{"formula": "Ag2HgSnTe2S2", "sg": "C2", "case": "hydrogen at an interstitial site", "xc": "r2SCAN+rVV10 with HSE06 band edges", "transition level above valence band (+1/0) [eV]": 0.65, "transition level below conduction band (+1/0) [eV]": 0.01}
{"formula": "Ag4CdSi2S7", "sg": "Cc", "case": "substitutional phosphorus on the silicon site, 4a site at (0.14, 0.19, 0.72)", "xc": "HSE06", "remark": "further charges may be stable", "transition level above valence band (+1/-1) [eV]": 1.42, "transition level below conduction band (+1/-1) [eV]": 0.96}
{"formula": "wurtzite ZnO", "case": "complex formed by substitutional gallium on the zinc site and the oxygen vacancy", "xc": "PBE0", "transition level above valence band (+3/+1) [eV]": 1.63}
{"formula": "CaGa2S4", "sg": "Fddd", "case": "Ca vacancy, site 8b at 0.12 0.12 0.62", "xc": "r2SCAN with HSE06 band edges", "remark": "further charges may be stable", "transition level above valence band (+2/0) [eV]": 0.65, "transition level below conduction band (+2/0) [eV]": 3.30, "transition level above valence band (0/-2) [eV]": 1.02, "transition level below conduction band (0/-2) [eV]": 2.93}
{"formula": "Li8Nb2O9", "sg": "P-1", "case": "substitutional nitrogen on the oxygen site, on the 2i (0.1, 0.38, 0.66) site", "xc": "r2SCAN with HSE06 band edges", "remark": "further charges may be stable", "transition level above valence band (+3/+2) [eV]": 1.15, "transition level below conduction band (+3/+2) [eV]": 3.79, "transition level above valence band (+2/0) [eV]": 1.86, "transition level below conduction band (+2/0) [eV]": 3.08, "transition level above valence band (0/-1) [eV]": 2.00, "transition level below conduction band (0/-1) [eV]": 2.94}
{"formula": "Y2Hf2O5Se2", "sg": "I4/mmm", "case": "hydrogen at an interstitial site", "xc": "HSE06", "transition level above valence band (+1/-1) [eV]": 1.29, "transition level below conduction band (+1/-1) [eV]": 1.81}
{"formula": "kyawthuite (BiSbO4)", "sg": "C2/c", "case": "Sb on Bi's site", "xc": "HSE06", "transition level above valence band (+1/0) [eV]": 0.72, "transition level below conduction band (+1/0) [eV]": 3.57}
{"formula": "shandite-type Co3InSnS2", "case": "substitutional nitrogen on the sulfur site", "xc": "r2SCAN with HSE06 band edges", "transition level above valence band (+1/0) [eV]": 0.23, "transition level below conduction band (+1/0) [eV]": 0.49, "transition level above valence band (0/-1) [eV]": 0.47, "transition level below conduction band (0/-1) [eV]": 0.25}
{"formula": "Y2Mo3O12", "sg": "Pba2", "case": "substitutional cobalt on the molybdenum site, direct coordinates 0.2 0.51 0.09, Wyckoff symbol 4c", "xc": "r2SCAN with HSE06 band edges", "remark": "further charges may be stable", "transition level above valence band (-2/-3) [eV]": 4.57, "transition level below conduction band (-2/-3) [eV]": 0.46}
{"formula": "stannite-type Cu2HgGeS4", "case": "substitutional lithium on the mercury site", "xc": "HSE06", "transition level above valence band (0/-1) [eV]": 0.04, "transition level below conduction band (0/-1) [eV]": 1.05}
{"formula": "ZnIn2Se2S2", "sg": "P1", "case": "indium vacancy, 1a site at (0.5, 0.49, 0.0)", "xc": "r2SCAN+rVV10 with HSE06 band edges", "transition level above valence band (-2/-3) [eV]": 2.01, "transition level below conduction band (-2/-3) [eV]": 0.17}
{"formula": "SrMgB2O5", "sg": "P21/c", "case": "oxygen vacancy, on the 4e position, fractional coordinates 0.15, 0.62, 0.87", "xc": "DD-RSH-CAM", "transition level above valence band (+2/0) [eV]": 5.22, "transition level below conduction band (+2/0) [eV]": 3.77, "transition level above valence band (0/-1) [eV]": 8.07, "transition level below conduction band (0/-1) [eV]": 0.92, "transition level above valence band (-1/-2) [eV]": 8.11, "transition level below conduction band (-1/-2) [eV]": 0.87}